Sr6ScAl(BO3)6 (R-3, No. 148), lithium incorporated on the strontium sublattice (Li_Sr) by DD-RSH-CAM (remark: further charges may be stable) → acceptor ionization energy (0/-) 2.39 eV, transition level ε(0/-) measured down from the CBM 6.66 eV
NiZrP2 (P4/nmm, No. 129), boron incorporated on the phosphorus sublattice (B_P) (8-fold site), 1 in 16 by DFT (LDA) → mean density of states in a window of roughly ±0.4 eV centred on EF 0.592 states/eV per atom
KIn4S5Cl (P2_1/m, No. 11) by DFT (r2SCAN) → E_hull 0.0 meV per atom, E_coh 3.43 eV/atom, density 4.29 g/cm3
MgCrSF5 (P-1, No. 2) by r2SCAN+U → C45 0.1 GPa, C46 -0.8 GPa, C56 8.2 GPa
Zn4TeSe2S (I-42m), electrons by HSE06 + SOC → highest power factor normalised by the relaxation time at room temperature 1.5 ×10¹⁰ W/(m K² s), highest power factor normalised by the relaxation time at 600 K 4.2 ×10¹⁰ W/(m K² s), highest power factor normalised by the relaxation time at 900 K 7.5 ×10¹⁰ W/(m K² s)
Ti3NiRh2GaAl2 (Amm2) by DFT (r2SCAN) → interband imaginary permittivity ε″ at 3 eV 21, interband imaginary permittivity ε″ at 5 eV 10
RbH2PO2 (rubidium hypophosphite) (Pnma, No. 62) by hybrid DFT (HSE06) → theoretical lowest direct bandgap 6.83 eV, bandgap calculated with spin–orbit coupling (SOC) 6.78 eV
chalcopyrite CdSnAs2 (I-42d), +3% uniaxial strain along [110], other dimensions held by DFT (r2SCAN) (remark: without LO-TO splitting) → highest phonon wavenumber at q = 0 (without LO–TO splitting) 217 cm-1
Na3Sr2RuO6 (C2/m, No. 12) by hybrid DFT (HSE06) → theoretical lowest direct bandgap 3.07 eV
amorphous In43Sn29Al28 oxide by r2SCAN+rVV10 (remark: a learned potential made the glass) → density 5.937 g/cm3, Young's modulus of elasticity 119.168 GPa, average cation coordination 5.404, average distance between bonded atoms 2.046 Å, formation energy per atom (E_form) -2.146 eV/atom
Si2ON2 (disilicon dinitride oxide) (Cmc2_1, No. 36), oxygen-on-nitrogen antisite defect (O_N), in the growth that favours it most by r2SCAN with HSE06 band edges (remark: further charges may be stable) → formation energy with the Fermi level at midgap 1.34 eV
Ga3PAsSb (P3m1, No. 156), germanium incorporated on the phosphorus sublattice (Ge_P) (site 1 of 2), 1 in 8 by DFT (r2SCAN) → ΔE_sub 0.82 eV
IrPd2Pt3 (C2/m, No. 12) by DFT (r2SCAN) → volume per atom 14.9 Å^3/atom
a-Hf-Mg-O (cation ratio Hf:Mg = 78:22) by r2SCAN+rVV10 (remark: a learned potential made the glass) → density 8.59 g/cm3
C7H6ClNS (P-1, No. 2) by r2SCAN+rVV10 → E_hull 245 meV per atom, E_coh 4.88 eV/atom, density 1.62 g/cm3
Y3Ir2AuZn3 (P-62m, No. 189) by DFT (r2SCAN) → C11 157 GPa, C12 80.3 GPa, C13 90.6 GPa, C33 145 GPa, C44 48.0 GPa
Pt4SeS3 (I-42m) by DFT (PBEsol) (remark: doubtful: the cell and its end members may not have kept one structure) → mixing energy relative to PtS and PtSe in the P42/mmc structure 16.50 meV per atom
Al5P2As3 (I-4m2), -1% biaxial strain in the (110) plane by DFT (r2SCAN) → lattice constant a 3.959 Å, lattice parameter c 27.68 Å, density 3.228 g/cm3, average nearest-neighbor distance 2.410 Å, shortest bond length from Al to its first coordination sphere 2.382 Å, largest Al–ligand distance in the first coordination shell 2.438 Å
Mg6RhGa2 (P-62m, No. 189) by DFT (r2SCAN) → Vzz(Ga) 7.31 ×10²¹ V/m², (Vxx − Vyy)/Vzz at the Ga site 0.00, magnitude of CQ(Ga) 30.2 MHz, position of the highest-frequency peak in the gallium NQR spectrum 15.1 MHz
Mn3SnBr8 (R-3m, No. 166) by r2SCAN+U+rVV10 → in-plane (ab) electron effective mass 1.8 m₀
FeNi3S4 (P-43m, No. 215) by MACE-MPA-0 (machine-learned potential) (remark: without LO-TO splitting) → highest phonon wavenumber at q = 0 (without LO–TO splitting) 381 cm-1
bismuth ruthenate pyrochlore, (100) face, terminated by 2 O (out of 5 O) over O, BiRu2 (out of Bi2Ru2) and O by DFT (r2SCAN) → WF 5.75 eV
YNi5Sn2 (Immm, No. 71) by DFT (r2SCAN) → volume-normalized absorption cross section of a small nanosphere in water (400–700 nm) 21 μm²/μm³, volume-normalized absorption cross section of a small nanosphere in water (700–1350 nm) 5.0 μm²/μm³
HfZrCoSi2 (I-4m2, No. 119), (100) face, 3.8 Å film by DFT (PBEsol) → theoretical E_gap 0.00 eV